DFT results

crystal	space group	functional	result
orthorhombic HfCoIn	No. 63	r2SCAN meta-GGA	energy above hull 69 meV/atom; cohesive energy 4.76 eV/atom; states at Fermi level 0.38 per eV per atom; unenhanced Sommerfeld coefficient 2.67 mJ/(mol K²); density 10.67 g/cm³; formation energy with spin-orbit coupling -0.270 eV/atom
rhombohedral Pt2In14Ga3O8F15	No. 148	r2SCAN meta-GGA	vibrational entropy (50 K) 164 J/(mol K); vibrational entropy (100 K) 424 J/(mol K); vibrational entropy (200 K) 882 J/(mol K); vibrational entropy (298 K) 1222 J/(mol K); vibrational entropy (600 K) 1898 J/(mol K); vibrational entropy (1000 K) 2419 J/(mol K)